Q: What does r2SCAN+U give for WO(PO4) (space group C2/c)?
A: The tungsten 5d occupation number per atom is 3.2, the tungsten 5d band centre (filled states only, valence band top at zero) is -5.24 eV, the phosphorus 3p occupation number per atom is 1.0, the phosphorus 3p band centre (filled states only, valence band top at zero) is -7.02 eV, the oxygen 2p occupation number per atom is 5.0 and the oxygen 2p band centre (filled states only, valence band top at zero) is -4.66 eV.

Task: estimate the r2SCAN+rVV10 result for BiSbTe (space group Pnma).
Answer: bismuth 6s occupation number per atom 1.9, Bi 6s-band center vs. EF (occupied states) -11.15 eV, bismuth 6p occupation number per atom 2.7, antimony 5s occupation number per atom 1.8, Sb 5s-band center vs. EF (occupied states) -8.95 eV and antimony 5p occupation number per atom 3.2

Q: What does r²SCAN give for Sr2PdPt3As4 (space group P-4m2)?
A: The arsenic 4p occupation number per atom is 3.7 and the As 4p-band center vs. EF (occupied states) is -4.02 eV.

Q: What does r²SCAN give for monoclinic Cr3S4?
A: The chromium 3d occupation number per atom is 4.8, the Cr 3d-band center vs. EF (occupied states) is -3.00 eV, the sulfur 3p occupation number per atom is 4.7 and the S 3p-band center vs. EF (occupied states) is -4.32 eV.

Task: estimate the r²SCAN result for SrScGa (space group P4/nmm).
Answer: scandium 3d occupation number per atom 1.7, scandium 3d band centre (filled states only, valence band top at zero) -1.01 eV, gallium 4s occupation number per atom 1.4, gallium 4s band centre (filled states only, valence band top at zero) -5.76 eV, gallium 4p occupation number per atom 3.4 and gallium 4p band centre (filled states only, valence band top at zero) -1.02 eV

Q: What does r2SCAN+rVV10 give for Na3ThI7 (space group Cm)?
A: The thorium 6d occupation number per atom is 2.2, the thorium 5f occupation number per atom is 0.6, the thorium 5f band centre (filled states only, valence band top at zero) is -1.09 eV, the iodine 5p occupation number per atom is 5.4 and the iodine 5p band centre (filled states only, valence band top at zero) is -1.35 eV.

Q: What does r²SCAN give for ZnCrTiS4 (space group Imma)?
A: The sulfur 3p occupation number per atom is 4.8 and the sulfur 3p band centre (filled states only, valence band top at zero) is -3.98 eV.

Q: What does r²SCAN give for LaSiF (space group Cmcm)?
A: The fluorine 2p occupation number per atom is 5.5 and the F 2p-band center vs. EF (occupied states) is -7.36 eV.

Q: What does r2SCAN+rVV10 give for InW3Te3 (space group P63/m)?
A: The indium 5s occupation number per atom is 1.9, the In 5s-band center vs. EF (occupied states) is -4.41 eV, the indium 5p occupation number per atom is 1.1, the tungsten 5d occupation number per atom is 5.0, the W 5d-band center vs. EF (occupied states) is -3.35 eV and the tellurium 5s occupation number per atom is 1.8.

Task: estimate the r²SCAN result for Y8Ru (space group P-62m).
Answer: yttrium 4d occupation number per atom 2.0, Y 4d-band center vs. EF (occupied states) -1.11 eV, ruthenium 4d occupation number per atom 7.6 and Ru 4d-band center vs. EF (occupied states) -1.86 eV

Q: What does r²SCAN give for Sc3RuGa3Ge2 (space group P-62m)?
A: The scandium 3d occupation number per atom is 1.8, the Sc 3d-band center vs. EF (occupied states) is -2.17 eV, the ruthenium 4d occupation number per atom is 7.5, the Ru 4d-band center vs. EF (occupied states) is -2.06 eV, the gallium 4s occupation number per atom is 1.0 and the Ga 4s-band center vs. EF (occupied states) is -7.05 eV.

Q: What does r²SCAN give for Ti2Mo (space group Pnma)?
A: The titanium 3d occupation number per atom is 2.8, the Ti 3d-band center vs. EF (occupied states) is -1.60 eV, the molybdenum 4d occupation number per atom is 5.6 and the Mo 4d-band center vs. EF (occupied states) is -1.83 eV.

Q: What does r²SCAN give for Bi3Mg2Nb3O14 (space group R-3m)?
A: The bismuth 6s occupation number per atom is 1.8, the bismuth 6s band centre (filled states only, valence band top at zero) is -8.19 eV, the bismuth 6p occupation number per atom is 1.2, the bismuth 6p band centre (filled states only, valence band top at zero) is -3.78 eV, the niobium 4d occupation number per atom is 2.5 and the niobium 4d band centre (filled states only, valence band top at zero) is -4.13 eV.

Q: What does r²SCAN give for Nb7As4 (space group C2/m)?
A: The niobium 4d occupation number per atom is 4.4, the Nb 4d-band center vs. EF (occupied states) is -2.83 eV, the arsenic 4s occupation number per atom is 1.4, the As 4s-band center vs. EF (occupied states) is -12.64 eV, the arsenic 4p occupation number per atom is 3.5 and the As 4p-band center vs. EF (occupied states) is -4.91 eV.

Q: What does r²SCAN give for Zn2Ge3O8 (space group C2/m)?
A: The zinc 3d occupation number per atom is 9.9, the zinc 3d band centre (filled states only, valence band top at zero) is -4.26 eV, the germanium 4s occupation number per atom is 0.6, the germanium 4s band centre (filled states only, valence band top at zero) is -7.93 eV, the germanium 4p occupation number per atom is 0.9 and the germanium 4p band centre (filled states only, valence band top at zero) is -4.84 eV.

Task: estimate the r2SCAN+rVV10 result for C11H15FN2O5 (space group C2).
Answer: carbon 2p occupation number per atom 2.5, carbon 2p band centre (filled states only, valence band top at zero) -5.29 eV, hydrogen 1s occupation number per atom 0.6, hydrogen 1s band centre (filled states only, valence band top at zero) -5.11 eV, oxygen 2p occupation number per atom 4.6 and oxygen 2p band centre (filled states only, valence band top at zero) -3.55 eV

Task: estimate the r²SCAN result for YRhPtSi2 (space group I-4m2).
Answer: silicon 3p occupation number per atom 2.9 and Si 3p-band center vs. EF (occupied states) -4.38 eV

Task: estimate the r²SCAN result for Ca3Ac2Sb3O14 (space group C2/m).
Answer: actinium 6d occupation number per atom 1.1, Ac 6d-band center vs. EF (occupied states) -2.15 eV, actinium 5f occupation number per atom 0.5, Ac 5f-band center vs. EF (occupied states) -1.62 eV, antimony 5s occupation number per atom 0.7 and Sb 5s-band center vs. EF (occupied states) -7.61 eV

Q: What does r²SCAN give for Sm3ReO7 (space group Amm2)?
A: The samarium 5d occupation number per atom is 1.2, the samarium 5d band centre (filled states only, valence band top at zero) is -4.45 eV, the rhenium 5d occupation number per atom is 4.3, the rhenium 5d band centre (filled states only, valence band top at zero) is -4.80 eV, the oxygen 2p occupation number per atom is 4.9 and the oxygen 2p band centre (filled states only, valence band top at zero) is -4.14 eV.

Q: What does r2SCAN+rVV10 give for C6H3Cl2OTl (space group C2)?
A: The thallium 6s occupation number per atom is 1.9, the thallium 6s band centre (filled states only, valence band top at zero) is -3.46 eV, the thallium 6p occupation number per atom is 0.6, the thallium 6p band centre (filled states only, valence band top at zero) is -3.16 eV, the hydrogen 1s occupation number per atom is 0.7 and the hydrogen 1s band centre (filled states only, valence band top at zero) is -6.26 eV.

Task: estimate the r2SCAN+U result for SrCrAsO6 (space group P312).
Answer: chromium 3d occupation number per atom 3.8, chromium 3d band centre (filled states only, valence band top at zero) -3.70 eV, arsenic 4s occupation number per atom 0.6, arsenic 4s band centre (filled states only, valence band top at zero) -9.25 eV, arsenic 4p occupation number per atom 1.1 and arsenic 4p band centre (filled states only, valence band top at zero) -5.68 eV

Task: estimate the r²SCAN result for Nb2CuGa3 (space group P63/mmc).
Answer: gallium 4p occupation number per atom 2.4 and Ga 4p-band center vs. EF (occupied states) -4.28 eV

Q: What does r2SCAN+rVV10 give for C10H8Br4CdN2 (space group P21/c)?
A: The carbon 2p occupation number per atom is 2.8, the carbon 2p band centre (filled states only, valence band top at zero) is -5.08 eV, the bromine 4p occupation number per atom is 5.3 and the bromine 4p band centre (filled states only, valence band top at zero) is -1.57 eV.

Q: What does r²SCAN give for erbium pyrogermanate (Er2Ge2O7)?
A: The erbium 5d occupation number per atom is 1.1, the erbium 5d band centre (filled states only, valence band top at zero) is -2.38 eV, the germanium 4s occupation number per atom is 0.5, the germanium 4s band centre (filled states only, valence band top at zero) is -6.58 eV, the germanium 4p occupation number per atom is 1.0 and the germanium 4p band centre (filled states only, valence band top at zero) is -3.51 eV.

Q: What does r2SCAN+U give for V2O3F2 (space group P-1)?
A: The vanadium 3d occupation number per atom is 2.9, the vanadium 3d band centre (filled states only, valence band top at zero) is -3.70 eV, the oxygen 2p occupation number per atom is 4.8, the oxygen 2p band centre (filled states only, valence band top at zero) is -4.01 eV, the fluorine 2p occupation number per atom is 5.6 and the fluorine 2p band centre (filled states only, valence band top at zero) is -4.95 eV.

Task: estimate the r2SCAN+rVV10 result for bromine (space group Cmce).
Answer: bromine 4p occupation number per atom 5.0 and bromine 4p band centre (filled states only, valence band top at zero) -2.31 eV

Q: What does r²SCAN give for Mg2NbN3 (space group C2/m)?
A: The niobium 4d occupation number per atom is 2.9, the niobium 4d band centre (filled states only, valence band top at zero) is -3.92 eV, the nitrogen 2p occupation number per atom is 4.5 and the nitrogen 2p band centre (filled states only, valence band top at zero) is -2.64 eV.

Task: estimate the r²SCAN result for Ca6In5Sn (space group Cmmm).
Answer: tin 5p occupation number per atom 3.6 and Sn 5p-band center vs. EF (occupied states) -1.83 eV

Q: What does r²SCAN give for TaMnGe (space group Pnma)?
A: The tantalum 5d occupation number per atom is 4.2, the Ta 5d-band center vs. EF (occupied states) is -2.80 eV, the manganese 3d occupation number per atom is 5.9, the Mn 3d-band center vs. EF (occupied states) is -2.31 eV, the germanium 4s occupation number per atom is 1.3 and the Ge 4s-band center vs. EF (occupied states) is -10.17 eV.

Task: estimate the r²SCAN result for RbNa3Cu2P2 (space group Pm).
Answer: rubidium 4p occupation number per atom 6.0, rubidium 4p band centre (filled states only, valence band top at zero) -11.77 eV, copper 3d occupation number per atom 9.8, copper 3d band centre (filled states only, valence band top at zero) -2.37 eV, phosphorus 3p occupation number per atom 4.6 and phosphorus 3p band centre (filled states only, valence band top at zero) -1.89 eV

Q: What does r²SCAN give for Pd2Sn8Sb (space group P1)?
A: The antimony 5s occupation number per atom is 1.7, the Sb 5s-band center vs. EF (occupied states) is -9.15 eV, the antimony 5p occupation number per atom is 3.2 and the Sb 5p-band center vs. EF (occupied states) is -2.96 eV.

Q: What does r2SCAN+rVV10 give for InGe6Te8 (space group R-3)?
A: The indium 5s occupation number per atom is 1.1, the In 5s-band center vs. EF (occupied states) is -5.69 eV, the indium 5p occupation number per atom is 1.8, the germanium 4s occupation number per atom is 1.7, the Ge 4s-band center vs. EF (occupied states) is -7.48 eV and the germanium 4p occupation number per atom is 2.3.